Calculated properties

At the PBEsol level, monoclinic Au2Sc3Si4 (space group C2/m, #12) shows a unit cell volume (18 atoms) of 306.1 Å³ and a volume per atom of 17.01 Å³.

At the PET-MAD-S 1.6 (machine-learned potential) level, rhombohedral Al3CuRh4 (space group R-3m, #166) shows a cell volume V (hexagonal axes) of 315.1 Å³, a number of atoms in the cell of 24 and a volume per atom of 13.13 Å³.

At the PET-OMat-S (machine-learned potential) level, hexagonal barium iodide (space group P-62m, #189) shows a unit cell volume (9 atoms) of 392.4 Å³.

According to HSE06, rhombohedral thallium bismuth selenide (space group R3m, #160) has a cell volume V (hexagonal axes) of 366.3 Å³ and a number of formula units Z of 3.

According to r2SCAN+rVV10, LaInBr4 (space group R-3m) has a unit cell volume (hexagonal axes) of 615.8 Å³, a number of formula units Z of 3 and a volume per atom of 34.21 Å³.

According to MS-PBEl, ZrSi2 (space group Cmcm) has a conventional cell volume of 200.5 Å³ and a number of atoms in the cell of 12.

According to PET-OMat-S (machine-learned potential), rhombohedral AgNi2Co3Sb6 (space group R-3, #148) has a unit cell volume (hexagonal axes, Z = 3) of 656.5 Å³.

According to r2SCAN, K3NaCr2O8 (space group C2/c) has a unit cell volume (56 atoms) of 878.1 Å³.

At the r2SCAN+rVV10 level, monoclinic TaInBa2S6 (space group P2_1/c, #14) shows a unit cell volume (20 atoms) of 483.4 Å³.

At the PBEsol level, rhombohedral Cu2Ni2Ru (space group R-3m, #166) shows a volume of the conventional unit cell (hexagonal axes) of 172.2 Å³ and a number of formula units Z of 3.

According to LDA, trigonal Bi2AuNi (space group P-3m1, #164) has a volume of the unit cell of 85.91 Å³ and a number of formula units Z of 1.

At the r2SCAN+rVV10 level, hexagonal BiCuYb (space group P6_3mc, #186) shows a cell volume of 135.5 Å³, a number of formula units Z of 2 and a volume per atom of 22.59 Å³.

At the r2SCAN+rVV10 level, trigonal HfNiCl6 (space group P-31c, #163) shows a unit cell volume (Z = 2) of 381.1 Å³ and a volume per atom of 23.82 Å³.

At the PET-OMat-S (machine-learned potential) level, hexagonal SnAuPr (space group P6_3mc, #186) shows a unit-cell volume (Z = 2) of 154.6 Å³.

At the PBEsol level, orthorhombic NdCN2F (space group Cmcm, #63) shows a unit cell volume of 246.2 Å³ and a number of atoms in the cell of 20.

According to PBEsol, hexagonal CuCo (space group P-6m2, #187) has a unit cell volume (2 atoms) of 21.80 Å³ and a volume per atom of 10.90 Å³.

At the EAM (force field) level, orthorhombic CoTaTi (space group Fmmm, #69) shows a volume of the conventional unit cell (24 atoms) of 374.1 Å³ and a volume per atom of 15.59 Å³.

According to LDA, rutile tungsten dioxide has a volume of the conventional unit cell (6 atoms) of 64.58 Å³ and a volume per atom of 10.76 Å³.

At the r2SCAN+rVV10 level, Ag2CuPO4 (space group P1) shows a volume of the conventional unit cell (Z = 1) of 99.68 Å³ and a volume per atom of 12.46 Å³.

According to r2SCAN+rVV10, CsPSe4 (space group C2/m) has a unit-cell volume (Z = 4) of 964.8 Å³.

At the r2SCAN+rVV10 level, triclinic AuPdGd2Se5 (space group P-1, #2) shows a volume of the unit cell (36 atoms) of 832.3 Å³.

According to PBEsol, orthorhombic zirconium molybdate (space group Pmn2_1, #31) has a volume of the conventional unit cell (22 atoms) of 395.0 Å³.

According to SevenNet-0 (machine-learned potential), monoclinic CuPdTe4 (space group P2/m, #10) has a unit-cell volume (Z = 1) of 151.8 Å³.

At the PBEsol level, cubic InCo (space group Pm-3m, #221) shows a unit cell volume (Z = 1) of 28.89 Å³ and a volume per atom of 14.44 Å³.